First-principles data

When Cl4 Nb1 O1 Tl1 in C2, no. 5 is calculated with r2SCAN+rVV10 shifted to the HSE06 gap, the refractive index along the b axis at 589 nm is 2.18, the index of refraction for 589 nm light polarized perpendicular to the bc-plane is 2.22 and the n$_c$(589 nm) is 2.42.